{"compound": "tetragonal ZnMgYCa", "space_group": "No. 99", "method": "r²SCAN", "lightness (L*)": 77, "CIELAB a*": 0.00, "b* coordinate in CIELAB colour space": 1, "C*": 1}
{"compound": "monoclinic RuBiSe", "space_group": "No. 14", "method": "r²SCAN + SOC", "remark": "The undoped crystal's own electrons and holes change the coefficient by 10 μV/K or more up to 10¹⁹ per cm³ at 600 K and up to 10²⁰ at 900 K, and the second set's often at heavier doping and lower temperature too. Those values, of which some even have their sign reversed, hang on the gap, and on giving electrons and holes the same relaxation time. r2SCAN usually makes a gap too narrow. HSE06 gives these bands a gap of 0.80 eV", "intrinsic carrier density at 300 K [cm⁻³]": 7.5e+15, "intrinsic carrier density at 600 K [cm⁻³]": 2.1e+18, "intrinsic carrier density at 900 K [cm⁻³]": 2.1e+19}
{"compound": "zeta-Nb₂O₅", "system": "hole transport", "method": "r²SCAN + SOC", "Seebeck coefficient α for a doping density of 1e+18/cm³ at 300 K [μV K⁻¹]": 675, "Seebeck coefficient α for a doping density of 1e+19/cm³ at 300 K [μV K⁻¹]": 476, "Seebeck coefficient α for a doping density of 1e+20/cm³ at 300 K [μV K⁻¹]": 281, "Seebeck coefficient α for a doping density of 1e+21/cm³ at 300 K [μV K⁻¹]": 107}
{"compound": "hexagonal GdNdH₂Cl₄", "space_group": "No. 187", "method": "HSE06", "remark": "4f levels left out", "computed smallest valence-to-conduction band separation at the same k-point [eV]": 5.22}
{"compound": "orthorhombic GaBiSr₂S₅", "space_group": "No. 36", "method": "r²SCAN and r²SCAN+rVV10", "optical permittivity ε_opt": 6.25, "ionic permittivity": 13.9, "refractive index": 2.50, "birefringence Δn": 0.216, "R (below E_g)": 0.184, "α_e [Å³ per formula unit]": 33.1}
{"compound": "C4H8N2S2", "space_group": "C2/c", "system": "at 2 GPa", "method": "rVV10", "conduction-band effective mass [m_0]": 0.93}
{"compound": "tetragonal Au₃Pd", "space_group": "No. 139", "method": "GGA-PBEsol", "min. optical phonon freq. at Γ (imag. as negative) [cm⁻¹]": 95.91, "ρ_ph(300 K) in the ab plane [μΩ·cm]": 2.128, "phonon-limited resistivity along the c axis at 300 K [μΩ·cm]": 1.957, "electron-phonon coupling constant λ": 0.106, "electron mean free path at 300 K [nm]": 49.78}
{"compound": "non-crystalline silicon-carbon-hydrogen (36 at.% Si, 29 at.% C and 35 at.% H, mass density 2.078 g cm⁻³)", "method": "r²SCAN+rVV10", "remark": "a learned potential made the glass; this method failed its lab check; its conductivities tend to be low", "harmonic (Allen-Feldman) thermal conductivity at 100 K [W/(m K)]": 0.316, "harmonic (Allen-Feldman) thermal conductivity at 150 K [W/(m K)]": 0.473, "harmonic (Allen-Feldman) thermal conductivity at 200 K [W/(m K)]": 0.590, "harmonic (Allen-Feldman) thermal conductivity at 250 K [W/(m K)]": 0.679, "harmonic (Allen-Feldman) thermal conductivity at 400 K [W/(m K)]": 0.838, "harmonic (Allen-Feldman) thermal conductivity at 500 K [W/(m K)]": 0.894}